First-principles data

Within HSE06 hybrid DFT, holes trapped by the film itself in amorphous La2Si2O7 (remark: this method missed its lab check; a learned potential made the glass) is found to have a standard deviation of the vertical +1 → 0 trap level above the valence band edge, taken over sites of 0.30 eV.